Simulation summary

Within r²SCAN+rVV10, MoK2S4 (#62) is found to have an energy spacing of the two uppermost valence bands of 0.00 eV.